crystal	space group	case	method	remark	result
Zr₃O₃N₂	Cmcm, no. 63	point defect V_N	r²SCAN with HSE06 band edges	-	no. of unpaired electrons for defect charge +3 0.00; no. of unpaired electrons for defect charge +2 1; no. of unpaired electrons for defect charge +1 0.00
CaGe(BO3)2	R-3	Be on B's site	r²SCAN with HSE06 band edges	further charges may be stable	no. of unpaired electrons for defect charge +2 1; no. of unpaired electrons for defect charge 0 1; no. of unpaired electrons for defect charge -1 0.00
NaPr(SeO4)2	P-1	N on O's site, site 2i at 0.27 0.8 0.98	r²SCAN with HSE06 band edges	further charges may be stable	no. of unpaired electrons for defect charge +3 0.00; no. of unpaired electrons for defect charge +1 0.00; no. of unpaired electrons for defect charge 0 1; no. of unpaired electrons for defect charge -1 0.00
zincblende beryllium sulphide	F4̄3m, no. 216	point defect N_S	r²SCAN with HSE06 band edges	further charges may be stable	no. of unpaired electrons for defect charge 0 1; no. of unpaired electrons for defect charge -1 0.00
CsGaSe₃	P2₁/c, no. 14	point defect N_Se, 4e site (0.05, 0.68, 0.86)	r²SCAN+rVV10 with HSE06 band edges	-	no. of unpaired electrons for defect charge 0 1; no. of unpaired electrons for defect charge -1 0.00
BaSbO₂Cl	Cmcm, no. 63	point defect V_Sb	r²SCAN with HSE06 band edges	further charges may be stable	no. of unpaired electrons for defect charge -1 2; no. of unpaired electrons for defect charge -2 1; no. of unpaired electrons for defect charge -3 0.00
orthorhombic zinc germanium nitride	-	point defect Cr_Zn	r²SCAN with HSE06 band edges	-	no. of unpaired electrons for defect charge +2 2; no. of unpaired electrons for defect charge +1 3; no. of unpaired electrons for defect charge 0 4
RbYO₂	R3̄m, no. 166	point defect V_Rb	r²SCAN with HSE06 band edges	further charges may be stable	no. of unpaired electrons for defect charge 0 1; no. of unpaired electrons for defect charge -1 0.00
KBiS2	R-3m	N on S's site	r²SCAN+rVV10 with HSE06 band edges	further charges may be stable	no. of unpaired electrons for defect charge +3 2; no. of unpaired electrons for defect charge -1 0.00
chalcopyrite silver aluminium selenide	-	point defect V_Al	r²SCAN with HSE06 band edges	-	no. of unpaired electrons for defect charge +2 1; no. of unpaired electrons for defect charge 0 3; no. of unpaired electrons for defect charge -2 1; no. of unpaired electrons for defect charge -3 0.00
ordered Ga₀.₅Al₀.₅N	Pmc2₁, no. 26	point defect Alᵢ	r²SCAN with HSE06 band edges	further charges may be stable	no. of unpaired electrons for defect charge +3 0.00; no. of unpaired electrons for defect charge +1 0.00; no. of unpaired electrons for defect charge 0 1
ordered Cd₀.₇₅Zn₀.₂₅Te	I4̄2m, no. 121	point defect Cdᵢ	r²SCAN+rVV10 with HSE06 band edges	further charges may be stable	no. of unpaired electrons for defect charge +2 0.00; no. of unpaired electrons for defect charge +1 1; no. of unpaired electrons for defect charge 0 0.00
ordered GeSe₀.₇₅S₀.₂₅	P1̄, no. 2	point defect V_Ge, lattice site 2i, frac. coords [0.24, 0.87, 0.38]	r²SCAN+rVV10 with HSE06 band edges	-	no. of unpaired electrons for defect charge 0 0.00; no. of unpaired electrons for defect charge -1 1; no. of unpaired electrons for defect charge -2 0.00
K2TeI6	P21/c	I vacancy, site 4e at 0.16 0.0 0.25	r²SCAN+rVV10 with HSE06 band edges	-	no. of unpaired electrons for defect charge +1 0.00; no. of unpaired electrons for defect charge 0 1; no. of unpaired electrons for defect charge -1 0.00
CaSn(BO3)2	R-3	Al on Sn's site	r²SCAN with HSE06 band edges	further charges may be stable	no. of unpaired electrons for defect charge 0 1; no. of unpaired electrons for defect charge -1 0.00
hafnium(IV) iodide (HfI₄)	C2/c, no. 15	point defect Sc_Hf	r²SCAN+rVV10 with HSE06 band edges	further charges may be stable	no. of unpaired electrons for defect charge 0 1; no. of unpaired electrons for defect charge -1 0.00
wolframite-type scandium niobate	-	point defect V_Sc	r²SCAN with HSE06 band edges	further charges may be stable	no. of unpaired electrons for defect charge +2 1; no. of unpaired electrons for defect charge +1 0.00; no. of unpaired electrons for defect charge -3 0.00